Within DFT-HSE06, paramontroseite vanadium(IV) oxide is found to have a largest unsigned sphere-projected magnetic moment among vanadium sites of 0.83 μB.